Calculated properties

r2SCAN+SOC run on In2Se3 (space group Cc), electrons finished: thermoelectric power at 300 K and a carrier density of 1e+18 cm⁻³ = -252 μV K⁻¹, thermoelectric power at 300 K and a carrier density of 1e+19 cm⁻³ = -94 μV K⁻¹, thermoelectric power at 300 K and a carrier density of 1e+20 cm⁻³ = -27 μV K⁻¹